Computed values

According to DFT-r2SCAN, Ga2Cu8Si (space group C2/m, #12) has a unit cell volume of 265.3 Å³ and a number of atoms in the cell of 22.